Within r2SCAN, Nb3MoO8 (Cm) is found to have a μ$_{0M}$ of 0.16 T and a spin polarization P at the Fermi energy of -69 %.